First-principles data

rVV10 predicts that a neutral Se$_{i}$ center in ZrSn$_{3}$S$_{7}$Se (P1, no. 1) (24-atom cell, from the pure elements) has a formation energy of 1.22 eV. PET-MAD-S 1.6 (machine-learned potential) predicts that a neutral Mg$_{Y}$ center in Mg$_{3}$Y$_{3}$IrCuZn (P3, no. 143) (27-atom cell, from the pure elements) has a formation energy of 0.93 eV. DFT (r2SCAN) gives a neutral V$_{Sc}$ center (site 4 of 4) in Sc$_{7}$GaN$_{8}$ (C2/m, no. 12) (32-atom cell, from the pure elements) a formation energy of 9.88 eV. r2SCAN+D3(BJ) predicts that a neutral V$_{Nb}$ center (site 1 of 4) in Nb$_{15}$Ru (Pm$\bar{3}$m, no. 221) (32-atom cell, Nb-rich) has a formation energy of 3.48 eV. PET-OMAD-S (machine-learned potential) gives a neutral Ge vacancy (site 6 of 6) in Sn3Ge7Si2 (C2) (36-atom cell, from the pure elements) a formation energy of 2.17 eV. DFT (r2SCAN) predicts that a neutral V$_{O}$ center in LiMn$_{3}$O$_{6}$ (I4$_{1}$/amd, no. 141) (O-rich) has a formation energy of 2.43 eV. optB86b-vdW predicts that a neutral Ni vacancy in RuPtNi2Si8 (P-1) (36-atom cell, from the pure elements) (remark: doubtful: it includes the strain energy of another functional's geometry) has a formation energy of 2.27 eV. DFT (r2SCAN) gives a neutral V$_{In}$ center in Pm$_{2}$InTe (Cmcm, no. 63) (In-rich) a formation energy of 2.57 eV. DFT (r2SCAN) gives a neutral Pd vacancy in Pd2Cd (Pnma) (Pd-rich) a formation energy of 1.09 eV. BEEF-vdW predicts that a neutral Nb$_{Sc}$ center in ScNb$_{2}$Rh$_{9}$ (P4/mmm, no. 123) (48-atom cell, from the pure elements) (remark: doubtful: it includes the strain energy of another functional's geometry) has a formation energy of 0.16 eV. DFT (r2SCAN) gives a neutral V$_{Ti}$ center in TiNb$_{2}$C$_{2}$ (C2/c, no. 15) (Ti-rich) a formation energy of 4.99 eV. DFT (r2SCAN) gives a neutral V$_{O}$ center in NbO(AsO$_{4}$) (P4/n, no. 85) (O-rich) a formation energy of 2.47 eV. BEEF-vdW gives a neutral Sn$_{Pb}$ center (site 1 of 2) in Pb$_{3}$CdSn$_{2}$S$_{6}$ (P$\bar{1}$, no. 2) (36-atom cell, from the pure elements) (remark: doubtful: it includes the strain energy of another functional's geometry) a formation energy of 0.23 eV. r2SCAN+SOC predicts that a neutral V$_{Pt}$ center (site 3 of 3) in Pt$_{5}$Pd (P4/mmm, no. 123) (24-atom cell, Pt-rich) (remark: doubtful: it includes the strain energy of another functional's geometry) has a formation energy of 0.88 eV. DFT (r2SCAN) gives a neutral Al vacancy in Co2FeAl (Fm-3m) (Al-rich) (remark: ends as Co on Al's site beside a vacancy of Co) a formation energy of 2.88 eV. hybrid DFT (HSE06) gives a neutral N vacancy in GaN (P42/mnm) (32-atom cell, Ga-rich) (remark: doubtful: it includes the strain energy of another functional's geometry) a formation energy of 3.24 eV. DFT (r2SCAN) gives a neutral V$_{In}$ center in Pt$_{5}$InP (P4/mmm, no. 123) (In-rich) a formation energy of 2.51 eV. DFT (r2SCAN) predicts that a neutral V$_{Y}$ center in LuY$_{9}$Co$_{8}$Al$_{6}$ (Pm, no. 6) (Y-rich) has a formation energy of 1.23 eV. DFT (r2SCAN) predicts that a neutral V$_{O}$ center in BaNb$_{4}$O$_{11}$ (P6$_{3}$22, no. 182) (O-rich) has a formation energy of 4.51 eV. hybrid DFT (HSE06) predicts that a neutral V$_{Hf}$ center in Hf$_{2}$ZrNi$_{4}$Si$_{4}$ (C2/m, no. 12) (33-atom cell, from the pure elements) (remark: doubtful: it includes the strain energy of another functional's geometry) has a formation energy of 4.54 eV. DFT (r2SCAN) predicts that a neutral As$_{Sb}$ center in Al$_{4}$P$_{2}$AsSb (Amm2, no. 38) (48-atom cell, from the pure elements) has a formation energy of -1.13 eV. r2SCAN+rVV10 predicts that a neutral Se vacancy defect in Ag2HgSnSeS3 (Cm) (Se-rich limit) has a formation energy of 1.49 eV. DFT (r2SCAN) gives a neutral V$_{Se}$ center in Sr$_{2}$Fe$_{3}$O$_{3}$Se$_{2}$ (Pbam, no. 55) (Se-rich) a formation energy of 3.66 eV. DFT (PBEsol) predicts that a neutral O$_{i}$ center in Ti$_{2}$In$_{2}$N (R$\bar{3}$m, no. 166) (35-atom cell, from the pure elements) has a formation energy of -2.52 eV. DFT (PBEsol) gives a neutral Se$_{i}$ center in Sc$_{2}$TeSe (R$\bar{3}$m, no. 166) (28-atom cell, from the pure elements) a formation energy of 2.07 eV. DFT (r2SCAN) predicts that a neutral V$_{Ru}$ center in bilayer ruthenate Ca$_{3}$Ru$_{2}$O$_{7}$ (Ru-rich) has a formation energy of 1.78 eV. MACE-MPA-0 (machine-learned potential) gives a neutral V$_{Sb}$ center in Ba$_{2}$AgSbO$_{6}$ (I4/m, no. 87) (50-atom cell, from the pure elements) a formation energy of 8.64 eV. r2SCAN+D3(BJ)-ATM gives a neutral V$_{Se}$ center (site 1 of 3) in HfZrSe$_{3}$Te (P$\bar{3}$m1, no. 164) (36-atom cell, from the pure elements) a formation energy of 4.11 eV. r2SCAN+SOC gives a neutral V$_{Si}$ center (site 5 of 7) in Ti$_{3}$WGeSi$_{7}$ (P2, no. 3) (36-atom cell, from the pure elements) (remark: doubtful: it includes the strain energy of another functional's geometry) a formation energy of 2.10 eV. DFT (r2SCAN) gives a neutral V$_{Zr}$ center in Hf$_{3}$ZrC$_{2}$Te$_{2}$ (P3m1, no. 156) (32-atom cell, from the pure elements) a formation energy of 3.74 eV. DFT (PBEsol) predicts that a neutral Al$_{In}$ center (site 1 of 3) in Sc$_{4}$In$_{3}$AlN$_{8}$ (Pm, no. 6) (32-atom cell, from the pure elements) has a formation energy of -2.45 eV. hybrid DFT (HSE06) predicts that a neutral V$_{Ga}$ center in GaAl$_{7}$N$_{8}$ (Amm2, no. 38) (64-atom cell, from the pure elements) (remark: doubtful: it includes the strain energy of another functional's geometry) has a formation energy of 7.63 eV.